DFT results

With r2SCAN+rVV10, we obtain for half-Heusler ZrIrSb a net moment per formula unit of 0.00 μB.

Calculations on tetragonal Co1 Ge1 In1 [P4/nmm] with vdW-DF2 (remark: another spin order may be lower) yield a net moment per formula unit of 0.56 μB.

Calculations on IrCuSi [Pnma] with r²SCAN yield a net moment per formula unit of 0.00 μB.

Calculations on hexagonal Cu3 Ga1 Ta2 [P6_3/mmc] with GGA-PBE yield a net moment per formula unit of 0.00 μB.

Calculations on NiAs-type chromium monotelluride with WC yield a net moment per formula unit of 3.93 μB.

With PW91, we obtain for crednerite (CuMnO2) (remark: not the ground state) a net moment per formula unit of 4.0 μB.

Calculations on rhombohedral Be2 Pt3 Te2 [R-3m] with rev-vdW-DF2 yield a net moment per formula unit of 0.00 μB.

Calculations on hexagonal Au1 Zn4 Zr1 [P6/mmm] with r²SCAN yield a net moment per formula unit of 0.00 μB.

With r²SCAN, we obtain for orthorhombic Ag1 Ga1 S1 Te1 [I2_12_12_1] a net moment per formula unit of 0.00 μB.

With WC, we obtain for L10 NiFe a net moment per formula unit of 3.24 μB.

Calculations on MnAu6Cd [C2/m] with DFT-LDA (remark: another spin order may be lower) yield a net moment per formula unit of 3.98 μB.

With r2SCAN+U, we obtain for monoclinic Cu1 F5 Tl1 [C2/c] a net moment per formula unit of 0.00 μB.

With GGA-PBE, we obtain for monoclinic sodium chromium disulfide (NaCrS2) [C2/m] a net moment per formula unit of 0.00 μB.

With HSE, we obtain for Ca7La16BeSn8O48 [P1] a net moment per formula unit of 0.00 μB.

With r2SCAN+rVV10, we obtain for rhombohedral Ge1 Sn1 Te2 [R-3m] a net moment per formula unit of 0.00 μB.

Calculations on tetragonal In1 Mg1 [P4/mmm] with r²SCAN yield a net moment per formula unit of 0.00 μB.

With r2SCAN+rVV10, we obtain for Tl2IBr [R-3m] a net moment per formula unit of 0.00 μB.

Calculations on CuAlGe2As4 [I-4] with HSE yield a net moment per formula unit of 0.00 μB.

Calculations on orthorhombic Al1 Fe1 Pt1 Rh1 [Pmmm] with GGA-PBEsol (remark: another spin order may be lower) yield a net moment per formula unit of 3.77 μB.

Calculations on tetragonal Al38 Mg1 Sb40 Si1 [P-42m] with r2SCAN+rVV10 yield a net moment per formula unit of 0.00 μB.

With r²SCAN, we obtain for orthorhombic Ba1 Cu1 S2 Tb1 Te1 [Pnma] (remark: 4f moments left out) a net moment per formula unit of 0.00 μB.

Calculations on tetragonal I1 Se2 Tl5 [I4/mcm] with GGA-PBE yield a net moment per formula unit of 0.00 μB.

With GGA-PBE, we obtain for rhombohedral molybdenum disulfide (MoS2) [R3m] a net moment per formula unit of 0.00 μB.

Calculations on orthorhombic Co1 Zn2 Zr1 [Pmmn] with r²SCAN yield a net moment per formula unit of 0.00 μB.